Computed values

Tl2SnAs2S6 in P-3; rev-vdW-DF2; total magnetic moment per formula unit: 0.00 μB
Sr2YSbO6 in P21/c; r2SCAN meta-GGA; total magnetic moment per formula unit: 0.00 μB
Ti2Cd intermetallic in P63/mmc; DFT (PBEsol) (remark: another spin order may be lower); total magnetic moment per formula unit: 1.45 μB
Al2BiSb (aluminum bismuth antimonide) in I-42d; r2SCAN meta-GGA; total magnetic moment per formula unit: 0.00 μB
Al4V2O9 (aluminum vanadium oxide) in P-3c1; r2SCAN meta-GGA; total magnetic moment per formula unit: 0.00 μB
LiBeAs (lithium beryllium arsenide) in P4/nmm; HSEsol; total magnetic moment per formula unit: 0.00 μB
ZnRu2O6 in P42/mnm; r2SCAN meta-GGA; total magnetic moment per formula unit: 0.00 μB
Ca2MnS3 in C2/m; r2SCAN meta-GGA; total magnetic moment per formula unit: 0.00 μB
Dy11Y5O24 (dysprosium yttrium oxide) in P1; r2SCAN meta-GGA (remark: 4f moments left out); total magnetic moment per formula unit: 0.00 μB
PbBi3Ge5O14(AsO4) in P1; HSE06 hybrid DFT; total magnetic moment per formula unit: 0.00 μB
Pb2ZrO6 (lead zirconium oxide) in P-31m; HSE06+D3; total magnetic moment per formula unit: 0.00 μB
Sr2InTaO6 (strontium indium tantalum oxide) in I4/m; HSE06 hybrid DFT; total magnetic moment per formula unit: 0.00 μB
MnInGaF6 (manganese indium gallium fluoride) in P312; r²SCAN+U; total magnetic moment per formula unit: 5.00 μB
IrSb2 (iridium antimonide) in P21/c; r2SCAN meta-GGA; total magnetic moment per formula unit: 0.00 μB
AuCu3-type MgPd3; r2SCAN meta-GGA; total magnetic moment per formula unit: 0.00 μB
BaCu2Al3 intermetallic in P6/mmm; r²SCAN+rVV10; total magnetic moment per formula unit: 0.00 μB
SrMgIn2O5 (strontium magnesium indium oxide) in Pnma; r2SCAN meta-GGA; total magnetic moment per formula unit: 0.00 μB
Be3Mn4Si3O12S in P-43n; HSE06 hybrid DFT (remark: in its own antiferromagnetic order); total magnetic moment per formula unit: 0.00 μB
Sr2Co3Sb4 (strontium cobalt antimonide) in P-4m2; HSE06 hybrid DFT (remark: doubtful; another spin order may be lower); total magnetic moment per formula unit: 5.07 μB
Cs2ZnPdF6 (cesium zinc palladium fluoride) in Fm-3m; r2SCAN meta-GGA; total magnetic moment per formula unit: 0.00 μB
Ba2Ni2Cu intermetallic in Cm; r2SCAN meta-GGA; total magnetic moment per formula unit: 0.00 μB
Y3MnO in P4/mbm; r²SCAN+SOC (remark: another spin order may be lower); total magnetic moment per formula unit: 3.46 μB
RhCoCuNi intermetallic in Pmm2; DFT (PBE) (remark: another spin order may be lower); total magnetic moment per formula unit: 3.30 μB
Ra3Al3N5 (radium aluminum nitride) in C2/c; r2SCAN meta-GGA; total magnetic moment per formula unit: 0.00 μB